Simulation summary

r2SCAN+rVV10 run on NbWTe5 (P21/m, no. 11) finished: D_calc = 7.864 g/cm³, mean distance to the closest neighbouring atom = 2.775 Å, a-axis lattice constant = 10.29 Å, cell length b = 3.660 Å, cell parameter along the c axis = 10.96 Å, lattice angle β of the conventional cell = 110.7 degrees
PBEsol run on MgCo6As4 (P-6m2, no. 187) finished: D_calc = 8.190 g/cm³, mean distance to the closest neighbouring atom = 2.350 Å, a-axis lattice constant = 6.767 Å, cell parameter along the c axis = 3.464 Å, average first-shell bond length around the Co site = 2.485 Å
r2SCAN run on Zn6Sb (P4/mmm, no. 123) (remark: elastically unstable) finished: D_calc = 7.03 g/cm³
r2SCAN+D3(BJ) run on Sn2TeSe5S (Cm, no. 8) finished: D_calc = 5.524 g/cm³, mean distance to the closest neighbouring atom = 2.668 Å, a-axis lattice constant = 6.658 Å, cell length b = 11.50 Å, cell parameter along the c axis = 6.220 Å, lattice angle β of the conventional cell = 90.52 degrees
r2SCAN+rVV10 run on amorphous Si72La28 oxynitride with 69% N (remark: a learned potential made the glass) finished: material density = 4.20 g/cm³
r2SCAN run on Sr2ScAlO6 (Fm-3m, no. 225) finished: D_calc = 4.634 g/cm³, mean distance to the closest neighbouring atom = 2.079 Å, a-axis lattice constant = 7.894 Å, average distance from the Sc site to its 6 nearest neighbors = 2.071 Å
r2SCAN run on Ni4Ag (I4/m, no. 87) finished: D_calc = 9.571 g/cm³, mean distance to the closest neighbouring atom = 2.458 Å, a-axis lattice constant = 5.756 Å, cell parameter along the c axis = 3.589 Å, average distance from the Ni site to its 12 nearest neighbors = 2.557 Å
r2SCAN run on MgBe2Cl6 (Fdd2, no. 43) finished: D_calc = 1.89 g/cm³, formation energy ΔE_cp relative to the most competing phases = 36 meV/atom, cohesive energy (E_coh) = 3.69 eV per atom
r2SCAN run on Lu2Si2O7 (C2/m, no. 12) finished: D_calc = 6.24 g/cm³, formation energy ΔE_cp relative to the most competing phases = -20 meV/atom, cohesive energy (E_coh) = 6.93 eV per atom [observed: density = 6.23 g/cm³ (thortveitite type, monoclinic)]
r2SCAN+U run on Cu3NiO5 (P-1) finished: D_calc = 6.01 g/cm³, formation energy ΔE_cp relative to the most competing phases = 45 meV/atom
r2SCAN+rVV10 run on glassy Si–Al–O–N (33.4 at.% Si, 8.9 at.% Al, 12.7 at.% O and 45 at.% N) (remark: a learned potential made the glass) finished: material density = 2.978 g/cm³, Young's modulus = 216.319 GPa, average cation CN = 3.980, average bond length = 1.750 Å, formation energy = -1.497 eV per atom
r2SCAN+rVV10 run on K47Mg8Cd2I63 (Pmm2, no. 25) finished: D_calc = 3.18 g/cm³, formation energy ΔE_cp relative to the most competing phases = 57 meV/atom, cohesive energy (E_coh) = 2.78 eV per atom
r2SCAN run on Zn3BeTe4 (P-43m) finished: D_calc = 5.50 g/cm³, formation energy ΔE_cp relative to the most competing phases = 12 meV/atom, cohesive energy (E_coh) = 2.69 eV per atom
r2SCAN run on Mn4ZnGa3 (C2, no. 5) finished: D_calc = 7.09 g/cm³, formation energy ΔE_cp relative to the most competing phases = 150 meV/atom, cohesive energy (E_coh) = 2.92 eV per atom, density of states at the Fermi energy = 0.54 per eV per atom
r2SCAN+rVV10 run on glassy Si–Ba–O (27 at.% Si, 9.5 at.% Ba and 63.5 at.% O) (remark: a learned potential made the glass) finished: material density = 3.31 g/cm³
r2SCAN run on Tl6Ba6Hf4IrTa7O36 (P-3m1) finished: D_calc = 9.67 g/cm³, cohesive energy (E_coh) = 6.47 eV per atom